## ordered SrTe0.5S0.5 (#166)
HSE06 results
theoretical lowest direct bandgap: 3.10 eV
theoretical band gap with SOC: 2.15 eV
theoretical direct gap E_g,dir with spin-orbit coupling included: 3.00 eV

## C19H14O3 (#2)
HSE06 results
theoretical lowest direct bandgap: 3.32 eV
theoretical band gap with SOC: 3.19 eV

## BaAs2 (Pc)
HSE06 results
theoretical lowest direct bandgap: 0.93 eV

## orthorhombic diarsenic pentoxide
revTPSS results
theoretical lowest direct bandgap: 2.00 eV